First-principles data

LiBaMoN$_3$ in No. 63
functional: DFT-r2SCAN
distance to the next valence band: 0.00 eV

fcc La in Fm-3m
functional: r2SCAN, with independent particles
film's extinction coefficient k at 193 nm: 1.49
film's refractive index n at 193 nm: 0.38

AgGeSiP$_3$ in No. 8
functional: DFT-r2SCAN
mean phonon frequency (Ag): 94 cm-1
mean phonon frequency (Ge): 188 cm-1
mean phonon frequency (Si): 337 cm-1
mean phonon frequency (P): 299 cm-1

Mg$_2$NiIn$_8$ in No. 123
functional: DFT-r2SCAN
density: 6.80 g/cm³
energy above competing phases: 36 meV/atom
cohesive energy: 2.56 eV/atom
states at Fermi level: 0.41 per eV per atom

Sn$_4$PbSe$_5$ in No. 87, at 2 GPa
functional: DFT (LDA)
remark: without LO-TO splitting
top optical phonon: 140 cm⁻¹

Sb$_2$Te(0001)/Rb$_2$PbCl$_6$(111) interface
functional: r2SCAN+rVV10
remark: this method failed a lab check: work of separation
work of separation: 0.54 J/m²

GaN (gallium(III) nitride), (B$_{Ga}$–As$_{N}$) defect complex
functional: DFT-r2SCAN
binding energy (positive if they attract) (As_N(+1) + B_Ga(+1) → As_N–B_Ga(+2)): 1.27 eV
binding energy (positive if they attract) (As_N(+1) + B_Ga(0) → As_N–B_Ga(+1)): 1.07 eV
binding energy (positive if they attract) (As_N(0) + B_Ga(0) → As_N–B_Ga(0)): 0.91 eV

MgHf2Ti in P4/mmm
functional: DFT-r2SCAN
states at Fermi level with spin-orbit coupling: 0.91 per eV per atom
cohesive energy with spin-orbit coupling: 4.55 eV/atom

FeW$_3$(PO$_4$)$_6$ in No. 1
functional: r2SCAN+U
other spins edge below the valence band top: 1.71 eV
other spins edge above the conduction band bottom: 0.56 eV

TaRh2Al3 in P4mm
functional: DFT-r2SCAN
resistivity from phonons at 300 K (in the basal plane): 46.27 μΩ cm
resistivity from phonons at 300 K (along c): 47.31 μΩ cm
electron-phonon coupling constant λ: 0.346
electrons' mean free path at 300 K: 9.462 nm

Lu$_2$AsO$_2$ in No. 139
functional: SevenNet-l3i5 (machine-learned potential)
energy of formation: -2.75 eV per atom

Sr$_3$Tc$_2$O$_7$ in No. 139
functional: DFT-r2SCAN
elastic constant (C11): 308 GPa
elastic constant (C12): 80.7 GPa
elastic constant (C13): 87.6 GPa
elastic constant (C33): 282 GPa
elastic constant (C44): 70.2 GPa
elastic constant (C66): 68.1 GPa

BaY$_2$S$_4$ in No. 63
functional: r2SCAN+rVV10
energy above hull: 29 meV/atom
cohesive energy: 5.80 eV/atom
density: 4.10 g/cm³
experimental value: BaY2S4 (CaFe2O4 type, Pnma): density = 4.03 g/cm³ (X-ray density)

Ti(10$\bar{1}$0)/MgTe(10$\bar{1}$0) interface
functional: r2SCAN+rVV10
remark: this method failed a lab check: work of separation
work of separation: 1.70 J/m²

SrFe$_3$Ge$_2$ in No. 194
functional: DFT-r2SCAN
states at the Fermi level per eV per atom of its element (Sr 4d): 0.37
states at the Fermi level per eV per atom of its element (Fe 3d): 0.74
states at the Fermi level per eV per atom of its element (Ge 4s): 0.022
states at the Fermi level per eV per atom of its element (Ge 4p): 0.22

CaAlAs in No. 63
functional: DFT-r2SCAN
energy of formation: -0.91 eV per atom

Sn4Zn2SeTe5 in P3m1
functional: TASK
density of states within about 0.4 eV of the Fermi level: 0.137 states/eV per atom

Ba$_3$ZnPtO$_6$ in No. 167, point defect Pt$_{Zn}$, in the growth that favours it most
functional: r2SCAN with HSE06 band edges
formation energy with Fermi level at valence band top (charge -1): 3.46 eV
formation energy with Fermi level at valence band top (charge -2): 6.65 eV

chalcopyrite zinc silicon phosphide in No. 122
functional: GW (G0W0@r2SCAN)
calculated least direct gap: 2.19 eV
quasiparticle weight at valence top: 0.77
quasiparticle weight at conduction bottom: 0.80
calculated band gap with spin-orbit coupling: 2.19 eV
calculated least direct gap with spin-orbit coupling: 2.19 eV
experimental value: smallest direct gap = 2.96 eV (298 K), band gap = 2.1 eV (chalcopyrite)

Zr(0001)/Co$_2$AlSi$_2$(0001) interface, fit 3
functional: r2SCAN+rVV10
work of separation: 3.97 J/m²
shortest distance across: 2.54 Å
contact potential: -0.848 eV

CeIr2B2 in Fddd
functional: DFT-r2SCAN
states at Fermi level with spin-orbit coupling: 0.58 per eV per atom

Ti$_3$RhC in No. 63
functional: DFT-r2SCAN
electrons per atom (filled shells, Ti 3d): 2.8
band centre from the Fermi level (filled shells, Ti 3d): -2.09 eV
electrons per atom (filled shells, Rh 4d): 8.3
band centre from the Fermi level (filled shells, Rh 4d): -3.06 eV
electrons per atom (filled shells, C 2p): 3.4
band centre from the Fermi level (filled shells, C 2p): -3.49 eV

WHfRbCsB2O9 in C2
functional: DFT-r2SCAN
remark: without LO-TO splitting
top optical phonon: 1363 cm⁻¹

rutile titania, (Mg$_{Ti}$–F$_{O}$) defect complex
functional: DFT-HSE06
remark: sensitive to the host's soft mode; the host may rearrange around F_O–Mg_Ti(+1)
transition level above valence band (+1/-1): 0.44 eV
transition level below conduction band (+1/-1): 2.95 eV